With GGA-PBEsol, we obtain for La<sub>3</sub>Cu<sub>4</sub>Al<sub>4</sub> (I-43m) a volume of the unit cell (Z = 2) of 437.4 Å³.
Calculations on zinc-blende CdS (F-43m) with PBEsol+D3(BJ) yield a volume of the unit cell of 192.9 Å³ and a number of atoms in the cell of 8.